| formula | symmetry | theory | result |
|---|---|---|---|
| half-Heusler LuNiSb | #216 | DFT (PBEsol) | unit-cell volume 236.5 Å³; number of atoms in the cell 12; volume per atom 19.71 Å³ |
| Ta | #229 | optB88-vdW | unit-cell volume 36.34 Å³; number of atoms in the cell 2; volume per atom 18.17 Å³ |
| SnVF<sub>8</sub> | #65 | r²SCAN+rVV10 | unit-cell volume 243.2 Å³; number of atoms in the cell 20 |
| Ta<sub>2</sub>Nb<sub>4</sub>AsP<sub>5</sub> | #8 | PET-MAD-S 1.6 (machine-learned potential) | unit-cell volume (24 atoms) 387.5 Å³ |
| AlAs | - | DFT (PBEsol) | unit-cell volume (Z = 4) 183.7 Å³ |
| Nb<sub>4</sub>Ru<sub>4</sub>CN<sub>3</sub> | #107 | r2SCAN meta-GGA | unit-cell volume 289.0 Å³; number of atoms in the cell 24 |
| Sr3CaS4 | P4/mmm | DFT (PBEsol) | unit-cell volume 204.7 Å³; number of formula units Z 1 |
| AuI | P42/ncm | rev-vdW-DF2 | unit-cell volume (8 atoms) 257.8 Å³ |
| SrMgZnGa<sub>2</sub> | #119 | r2SCAN meta-GGA | unit-cell volume 218.8 Å³; number of atoms in the cell 10; volume per atom 21.88 Å³ |
| Li<sub>2</sub>CoBeP<sub>2</sub> | #115 | r2SCAN meta-GGA | unit-cell volume 76.44 Å³; number of formula units Z 1 |
| Cs6Na3Cl2 | P4/mbm | r²SCAN+rVV10 | unit-cell volume 1341 Å³; number of formula units Z 2; volume per atom 60.95 Å³ |
| InPd<sub>2</sub>SnBi | #12 | SOGGA | unit-cell volume (Z = 4) 435.6 Å³; volume per atom 21.78 Å³ |
| TaWIr6 | P-6m2 | r2SCAN meta-GGA | unit-cell volume (Z = 1) 117.6 Å³; volume per atom 14.70 Å³ |
| Ta<sub>2</sub>PdSi<sub>2</sub> | #71 | mBEEF | unit-cell volume (10 atoms) 146.6 Å³ |
| HfSc2PdCu2Zn3 | Amm2 | DFT (PBEsol) | unit-cell volume 286.5 Å³; number of atoms in the cell 18 |
| LaPd2GeSi | I4mm | vdW-DF3-opt2 | unit-cell volume 187.5 Å³; number of atoms in the cell 10 |